DFT results

We ran r2SCAN meta-GGA on MnCoGa2 (P4/mmm) and found that its volume of the conventional unit cell (4 atoms) is 52.24 Å³ and its volume per atom is 13.06 Å³.